With r2SCAN, we obtain for Y$_{2}$ScIn$_{2}$ [Immm] a volume of the unit cell of 276.1 Å³, a number of formula units Z of 2 and a volume per atom of 27.61 Å³.

Calculations on TiNbZn$_{6}$ [P4/mmm] with SevenNet-0 (machine-learned potential) yield a unit cell volume of 121.8 Å³, a number of atoms in the cell of 8 and a volume per atom of 15.23 Å³.

Calculations on LaAlO$_{3}$ [P3m1] with PBEsol yield a unit-cell volume (Z = 3) of 187.0 Å³ and a volume per atom of 12.47 Å³.

Calculations on HfZrCoSi$_{2}$ [I$\bar{4}$m2] with PBEsol (remark: doubtful: it relaxed to a cell whose proportions differ from the given one's by over 8%) yield a unit cell volume (10 atoms) of 161.9 Å³.

Calculations on Zr$_{2}$TiSSe$_{5}$ [Cm] with rVV10 yield a cell volume V of 439.7 Å³ and a number of atoms in the cell of 18.

With r2SCAN+U, we obtain for Mn3GeO6 [R3] a cell volume (hexagonal axes) of 311.7 Å³ and a number of atoms in the cell of 30.

Calculations on CaPb2Te3 [P-3m1] with PET-OMAD-S (machine-learned potential) yield a cell volume V (6 atoms) of 198.0 Å³.

Calculations on Hg$_{3}$Se$_{2}$Te [P3m1] with PBEsol+D3 yield a volume of the unit cell (12 atoms) of 361.3 Å³.

Calculations on Be$_{3}$Zn$_{3}$Te$_{4}$Se$_{2}$ [P1] with HSE06 yield a unit cell volume of 283.9 Å³, a number of atoms in the cell of 12 and a volume per atom of 23.66 Å³.

With PET-OMat-S (machine-learned potential), we obtain for AsSbSeTe$_{2}$ [Cm] (remark: doubtful: it relaxed to a cell whose proportions differ from the given one's by over 8%) a cell volume (20 atoms) of 634.0 Å³.

Calculations on bixbyite Al$_{2}$O$_{3}$ with PBE yield a conventional cell volume of 723.6 Å³, a number of formula units Z of 16 and a volume per atom of 9.044 Å³.

Calculations on ScAgGa [P$\bar{6}$m2] with r2SCAN yield a unit cell volume (Z = 1) of 55.22 Å³ and a volume per atom of 18.41 Å³.

With r2SCAN, we obtain for Li$_{5}$AgIn$_{4}$Al$_{2}$Te$_{12}$ [I$\bar{4}$] a unit-cell volume (Z = 2) of 1556 Å³ and a volume per atom of 32.41 Å³.

With WC, we obtain for MgGa$_{2}$Se$_{4}$ [P$\bar{4}$2m] a volume of the conventional unit cell of 175.5 Å³ and a number of formula units Z of 1.

Calculations on full-Heusler Pd$_{2}$MnSn with r2SCAN+D4 yield a cell volume V of 258.4 Å³ and a number of atoms in the cell of 16.

Calculations on MgTiO$_{3}$ perovskite [Pnma] with PBE yield a unit-cell volume of 201.8 Å³ and a number of formula units Z of 4.

Calculations on BePr$_{3}$PSe$_{4}$ [P$\bar{4}$3m] with MACE-MPA-0 (machine-learned potential) yield a unit-cell volume of 252.4 Å³, a number of atoms in the cell of 9 and a volume per atom of 28.04 Å³.

With r2SCAN, we obtain for Ni$_{4}$ZnAl$_{3}$ [P4/mmm] a unit cell volume (Z = 1) of 93.55 Å³ and a volume per atom of 11.69 Å³.

Calculations on YAuO$_{2}$ [P6$_{3}$/mmc] with MACE-MPA-0 (machine-learned potential) yield a volume of the conventional unit cell (Z = 2) of 136.7 Å³.

Calculations on RbSnAs [P3m1] with MS2 yield a unit cell volume (Z = 1) of 100.8 Å³.

Calculations on ScBN2 [Cm] with PBE+D3(BJ) yield a unit cell volume (Z = 6) of 241.4 Å³.

With PBEsol, we obtain for CoRhAl$_{5}$ [R3m] a volume of the conventional unit cell (hexagonal axes) of 301.1 Å³ and a number of formula units Z of 3.

Calculations on Sr$_{2}$Ag$_{2}$InH$_{4}$ [Immm] with r2SCAN yield a cell volume of 315.7 Å³ and a number of atoms in the cell of 18.

Calculations on ThTiCo$_{2}$Ge$_{4}$ [Immm] with r2SCAN yield a unit-cell volume (Z = 4) of 525.8 Å³.